First-principles data

At the HSE06 level, KMnInF6 [P-31c] shows a computed band gap of 4.33 eV.